Calculated properties

CoPd4Ni4 (No. 139) | PET-OMat-S (machine-learned potential) | atomic volume: 13.0 Å³ per atom
ordered Ba0.5Ca0.5RhIn2 (No. 38) | DFT (r2SCAN) | atomic volume: 24.1 Å³ per atom
Au4Al2Sn (No. 166) | DFT (r2SCAN) | DOS(EF) (with SOC): 0.26 per eV per atom
ordered In0.5Al0.5Sb (No. 186), on the lattice of GaAlSb2 | r2SCAN+D3(BJ) | DOS near EF (about ±0.2 eV): 0.283 states/eV per atom